First-principles data

Crystal	Space group	Theory	Energy above hull [meV/atom]	Cohesive energy [eV/atom]	States at Fermi level [per eV per atom]	Unenhanced Sommerfeld coefficient [mJ/(mol K²)]	Density [g/cm³]	Formation energy with spin-orbit coupling [eV/atom]
AmZn$_3$P$_3$	Cmcm, No. 63	r2SCAN	19	3.05	0.39	6.44	6.47	-0.662